Computed values

Q: What does DFT-r2SCAN give for the (110) facet of NiAsSe [No. 198] (terminated by a half layer of Se, with Ni2AsSe beneath)?
A: The tensile surface stress averaged over directions is 1.3 N/m.

Q: What does DFT-r2SCAN give for the (101) facet of CuPdRhS4 [No. 74] (terminated by a half layer of Rh, with Cu beneath)?
A: The tensile surface stress averaged over directions is -0.2 N/m.